{"compound": "La2Al2PbGe3", "space_group": "P3m1", "method": "r²SCAN", "conventional cell volume [Å³]": 200.9, "number of formula units Z": 1, "volume per atom [Å³]": 25.11}
{"compound": "hcp In", "method": "DFT-LDA", "cell volume V (2 atoms) [Å³]": 49.63}
{"compound": "CdMgAsO4F", "space_group": "C2/c, no. 15", "method": "r²SCAN", "volume of the unit cell (Z = 4) [Å³]": 381.7}
{"compound": "Sr3Al2Ge3", "space_group": "Cmcm, no. 63", "method": "r²SCAN", "conventional cell volume (32 atoms) [Å³]": 825.6, "volume per atom [Å³]": 25.80}
{"compound": "Ge2BiInTe5", "space_group": "Cm, no. 8", "method": "HSE", "unit cell volume [Å³]": 591.5, "number of atoms in the cell": 18}
{"compound": "In5N2PAs2", "space_group": "Cm, no. 8", "method": "r²SCAN", "unit cell volume (20 atoms) [Å³]": 438.7}
{"compound": "Cu2Ge2SSe3", "space_group": "Cmmm, no. 65", "method": "r²SCAN", "volume of the unit cell [Å³]": 293.8, "number of atoms in the cell": 16}
{"compound": "HfTiNbAu", "space_group": "P4mm, no. 99", "method": "r²SCAN", "conventional cell volume (Z = 1) [Å³]": 73.08, "volume per atom [Å³]": 18.27}
{"compound": "CdHg7Te8", "space_group": "R3m", "method": "r²SCAN", "unit cell volume (hexagonal axes) [Å³]": 1706, "number of atoms in the cell": 48}
{"compound": "YPdCu", "space_group": "C2/m", "method": "r²SCAN", "unit-cell volume [Å³]": 223.6, "number of atoms in the cell": 12}
{"compound": "AgAuS", "space_group": "P21/m, no. 11", "method": "PET-OMat-S+D3(BJ) (machine-learned potential)", "cell volume [Å³]": 130.6, "number of formula units Z": 2}
{"compound": "CuAsF5", "space_group": "P-1, no. 2", "method": "r2SCAN+rVV10", "unit cell volume (Z = 2) [Å³]": 201.3, "volume per atom [Å³]": 14.38}